{"formula": "Sr₂GeO₄", "sg": "Ama2, #40", "xc": "rigid-ion Morse (force field)", "unit cell volume [Å³]": 454.1, "number of atoms in the cell": 28}